{"formula": "Cl1 In1 O3 Sr2", "sg": "#113", "xc": "r2SCAN+rVV10", "net magnetic moment [μB per formula unit]": 0.00}
{"formula": "half-Heusler ScAuSn", "sg": "F-43m", "xc": "DFT (PBE)", "magnetic moment [μB per formula unit]": 0.00}
{"formula": "Ca2 Mn1 O6 Tc1", "sg": "#11", "xc": "r2SCAN+U", "remark": "the magnetic order is undecided", "total spin moment per formula unit [μB]": 3.17}
{"formula": "MnRhGe", "sg": "Pnma", "xc": "r2SCAN+rVV10", "total spin moment [μB/formula unit]": 3.89}
{"formula": "K1 Sc1 Se4 Sr2", "sg": "#12", "xc": "DFT (r2SCAN)", "net moment per formula unit [μB]": 0.00}
{"formula": "Ba1 Ca1 Si1", "sg": "#62", "xc": "LAK", "total spin moment [μB per formula unit]": 0.00}
{"formula": "AlB2-type GdB2", "xc": "hybrid DFT (HSE06)", "magnetic moment [μB/formula unit]": 7.47}
{"formula": "Al1 Ce1 O4 Sr1", "sg": "#107", "xc": "LDA+U", "remark": "another spin order may be lower", "total spin moment [μB/formula unit]": 1.00}
{"formula": "Co2 Mn3 Sb3 Zn1", "sg": "#44", "xc": "DFT (r2SCAN)", "total magnetic moment [μB per formula unit]": 12.04}
{"formula": "ZrCuCd", "sg": "P4/nmm", "xc": "DFT (r2SCAN)", "total spin moment [μB per formula unit]": 0.00}
{"formula": "Li4 O8 Zr3", "sg": "#13", "xc": "r2SCAN+rVV10", "net magnetic moment per formula unit [μB]": 0.00}
{"formula": "As1 Se2 Te1", "sg": "#1", "xc": "r2SCAN+D4", "total magnetic moment [μB/formula unit]": 0.00}